Calculated properties

According to r2SCAN, ZnHfO₃ [No. 148] has a unit cell volume (hexagonal axes) of 345.9 Å³ and a number of atoms in the cell of 30.
According to r2SCAN, Zn7HfPO4N5 [Cc] has a unit cell volume of 846.7 Å³ and a number of atoms in the cell of 72.
At the LDA level, Ni₃AgAl₄ [No. 65] shows a unit cell volume of 196.1 Å³ and a number of atoms in the cell of 16.
According to HSE06, Cu₃ZnTe₄ [No. 215] has a unit cell volume (8 atoms) of 192.0 Å³.
At the r²SCAN+rVV10 level, ZrSi₂O₆ [No. 15] shows a unit cell volume of 457.6 Å³, a number of formula units Z of 4 and a volume per atom of 12.71 Å³.
At the HSEsol level, GdAu3O6 [C2/c] shows a unit cell volume (80 atoms) of 1070 Å³.
At the PET-OMat-S (machine-learned potential) level, Ba₂NiGe [No. 8] shows a unit cell volume of 290.1 Å³, a number of formula units Z of 2 and a volume per atom of 36.26 Å³.
According to r2SCAN, Mg₂V₂Zr [No. 139] (remark: not the ground state; doubtful) has a unit cell volume (Z = 2) of 181.6 Å³.
According to r2SCAN, Mg₂CoCu₃O₆ [No. 6] has a unit cell volume (12 atoms) of 117.6 Å³.
At the r²SCAN+rVV10 level, Rb₅I₄Br [No. 139] shows a unit cell volume (20 atoms) of 941.8 Å³.
According to PBEsol, Co₅SiB₂ [No. 140] has a unit cell volume of 289.3 Å³, a number of formula units Z of 4 and a volume per atom of 9.040 Å³.
According to HSE06, KInTe₂ [No. 140] has a unit cell volume of 566.3 Å³ and a number of formula units Z of 4.